Calculated properties

SCAN run on TiRh (P4/mmm), +4.5% shear strain between [100] and [001] finished: density of electronic states g(E) within roughly 0.2 eV on either side of the Fermi level = 1.048 states/eV per atom, mean magnitude of the group velocity on the Fermi surface = 3.747 10⁵ m/s, strain energy per atom = 4.962 meV atom⁻¹, shear stress τ = 2.616 GPa